DFT results

We ran DFT-r2SCAN on Ti4Mo3 (space group C2/m) and found that its cell volume (14 atoms) is 225.8 Å³. When Pt4Se5Te3 (space group P3m1) is calculated with rev-vdW-DF2, the unit cell volume is 266.2 Å³, the number of formula units Z is 1 and the volume per atom is 22.18 Å³. We ran r2SCAN+D4 on BiAsI4Cl2 (space group P-1) and found that its cell volume is 605.8 Å³, its number of formula units Z is 2 and its volume per atom is 37.86 Å³. When Y2PdH2 (space group I4/mmm) is calculated with DFT-r2SCAN, the cell volume (10 atoms) is 155.8 Å³. We ran PET-OMat-S (machine-learned potential) on MnNi7 (space group I4/mmm) and found that its volume of the unit cell (Z = 2) is 176.5 Å³. We ran DFT-r2SCAN on ZrAg4 (space group I4/m) and found that its cell volume V (10 atoms) is 179.6 Å³. We ran SCAN on Fe4Pt3Ni (space group Pmmm) and found that its unit cell volume is 103.1 Å³ and its number of atoms in the cell is 8. When Rh4Ge4As2S7 (space group Cmc21) is calculated with DFT-PBEsol, the unit cell volume is 1157 Å³ and the number of atoms in the cell is 68. We ran vdW-DF3-opt2 on Cu2BiScSe4 (space group I-42m) and found that its unit cell volume is 412.5 Å³ and its number of atoms in the cell is 16. When CaIn2 (space group P63/mmc) is calculated with optB86b-vdW, the unit cell volume is 159.6 Å³ and the number of formula units Z is 2. When LaPdAuAg (space group R3m) is calculated with SevenNet-l3i5 (machine-learned potential), the volume of the conventional unit cell (hexagonal axes) is 271.1 Å³ and the number of formula units Z is 3. We ran DFT-r2SCAN on InGaAlP3 (space group Cm) and found that its cell volume V (12 atoms) is 264.4 Å³. We ran DFT-r2SCAN on Cr2B (space group Fddd) and found that its unit cell volume (Z = 16) is 448.8 Å³. When cuprostibite (Cu2Sb) is calculated with DFT-PBE, the cell volume is 100.1 Å³ and the number of atoms in the cell is 6. We ran rev-vdW-DF2 on WSeS (space group C2/m) and found that its cell volume V (Z = 4) is 231.2 Å³ and its volume per atom is 19.27 Å³. We ran DFT-r2SCAN on KCN6O2 (space group P-1) and found that its volume of the unit cell (20 atoms) is 260.1 Å³. We ran DFT-r2SCAN on Ag2PdO2 (space group Immm) and found that its unit cell volume is 136.4 Å³ and its number of formula units Z is 2. When Ba2V5O8(PO4)4 (space group Cm) is calculated with r2SCAN+U, the unit cell volume (Z = 4) is 1992 Å³. We ran r2SCAN+U+rVV10 on ScTi3Cl8 (space group P2) and found that its volume of the conventional unit cell (Z = 1) is 271.3 Å³. We ran DFT (LDA) on Cd2OSe (space group P4/nmm) and found that its unit cell volume is 143.9 Å³, its number of formula units Z is 2 and its volume per atom is 17.98 Å³. We ran DFT-HSE06 on Ba2SrPbPt2O6 (space group Cm) and found that its unit cell volume (24 atoms) is 396.9 Å³. We ran DFT-PBEsol on Ni2Ag3 (space group C2/m) and found that its volume of the unit cell is 141.1 Å³ and its number of formula units Z is 2. We ran DFT-r2SCAN on LiGaSeS (space group Cc) and found that its volume of the conventional unit cell is 345.6 Å³ and its number of formula units Z is 4. We ran DFT-r2SCAN on Ra2EuRhO6 (space group Fm-3m) and found that its unit-cell volume (Z = 4) is 612.8 Å³ and its volume per atom is 15.32 Å³.